DFT results

trigonal K₂As₂SnS₆ (space group P3̄, #147) by DFT (PBEsol) => static dielectric constant 12.1
orthorhombic iron diarsenide (FeAs₂) (space group Pnnm, #58) by the RPA on formation and cohesion (on PBEsol's orbitals) (remark: from grey As) => formation energy by the RPA -0.28 eV per atom; vs lab value: formation enthalpy = -44 kJ/mol, or -0.152 eV/atom (orthorhombic)
monoclinic V₂O₃(SeO₄)₂ (space group C2/c, #15) by an optimally tuned hybrid (PBE-based, with a spin-orbit correction) => calculated excess of the least direct gap over the band gap, by the optimally tuned hybrid 0.00 eV
AuGa4 (space group Ccce) by r2SCAN meta-GGA => share of sunlight that a flat surface absorbs 19 %, plasmonic quality −ε1/ε2 at 633 nm 0.65, reflectance at 633 nm 77 %, transmittance of daylight through a film 10 nm thick 10 %, contrast of the reflectance between polarisations at 633 nm 4 points, mean ε2 of the transitions between bands from 800 to 2500 nm 65.7
cubic Sr₃InO (space group Pm3̄m, #221), no spin by r2SCAN meta-GGA => shear modulus 18 GPa, Young's modulus 47 GPa
Sc2V3C5 (space group C2/m) by DFT (PBE) => net magnetic moment 0.00 μB/atom
monoclinic Na₂Mn₂S₃ (space group P2₁/m, #11) by DFT (PBE) => net magnetic moment 0.00 μB/atom
orthorhombic CsBS₂ (space group Immm, #71) by r2SCAN+rVV10 => density 2.91 g/cm³, energy above competing phases 48 meV/atom, cohesive energy 4.30 eV/atom